[AFQMC on cohesion (with the RPA's size correction)] chalcopyrite ZGP (space group I4̄2d, tetragonal): E_coh (AFQMC) = 3.38 eV atom⁻¹, correlation fraction of the cohesive energy (E_coh^corr/E_coh) = 52 %
[AFQMC on cohesion (with the RPA's size correction)] MgCdTe₂ (space group P4̄m2, tetragonal): E_coh (AFQMC) = 2.679 eV atom⁻¹, correlation fraction of the cohesive energy (E_coh^corr/E_coh) = 36 %